{"formula": "MnO2 (manganese dioxide)", "sg": "Pa-3", "xc": "r2SCAN+U", "volume of the conventional unit cell (12 atoms) [Å³]": 103.0}
{"formula": "Ti3Fe2CoAs3", "sg": "Amm2", "xc": "r²SCAN", "volume of the conventional unit cell [Å³]": 247.3, "number of atoms in the cell": 18}
{"formula": "Hf4CN3", "sg": "P-3m1", "xc": "PET-MAD-S 1.6 (machine-learned potential)", "volume of the conventional unit cell (Z = 1) [Å³]": 94.32}
{"formula": "Mn5Fe", "sg": "P1", "xc": "HSE06", "volume of the conventional unit cell (Z = 1) [Å³]": 60.79, "volume per atom [Å³]": 10.13}
{"formula": "HgGa2Se2", "sg": "P-6m2", "xc": "r2SCAN+rVV10", "volume of the conventional unit cell (5 atoms) [Å³]": 131.3}
{"formula": "CsOs12Si10Sb2", "sg": "P4/mmm", "xc": "r²SCAN", "volume of the conventional unit cell (Z = 1) [Å³]": 397.2}
{"formula": "Mg6CdAl", "sg": "P4/mmm", "xc": "OFR2", "volume of the conventional unit cell [Å³]": 164.6, "number of formula units Z": 1, "volume per atom [Å³]": 20.58}
{"formula": "Ti3HfCN3", "sg": "R3m", "xc": "PBEsol", "volume of the conventional unit cell (hexagonal axes) [Å³]": 240.2, "number of atoms in the cell": 24}
{"formula": "ScAlPAs", "sg": "Cc", "xc": "r²SCAN", "volume of the conventional unit cell (Z = 4) [Å³]": 389.1}
{"formula": "Ni2Si3", "sg": "P63/mmc", "xc": "r2SCAN+rVV10", "volume of the conventional unit cell [Å³]": 127.5, "number of formula units Z": 2, "volume per atom [Å³]": 12.75}
{"formula": "LaScO3 (lanthanum scandate)", "sg": "R3c", "xc": "r²SCAN", "volume of the conventional unit cell (hexagonal axes, 30 atoms) [Å³]": 402.7, "volume per atom [Å³]": 13.42}
{"formula": "cubic barium stannate", "xc": "PBE", "volume of the conventional unit cell (5 atoms) [Å³]": 73.49, "volume per atom [Å³]": 14.70}
{"formula": "SrNpO3", "sg": "Imma", "xc": "r2SCAN+U", "volume of the conventional unit cell (20 atoms) [Å³]": 322.2}
{"formula": "CaMgS2", "sg": "R-3m", "xc": "PBEsol", "volume of the conventional unit cell (hexagonal axes) [Å³]": 237.5, "number of atoms in the cell": 12}
{"formula": "RbPd2As2", "sg": "C2/m", "xc": "r2SCAN+rVV10", "volume of the conventional unit cell [Å³]": 243.7, "number of atoms in the cell": 10}
{"formula": "Cu2HgSnSe2Te2", "sg": "Fmm2", "xc": "HSE06", "volume of the conventional unit cell (32 atoms) [Å³]": 885.0}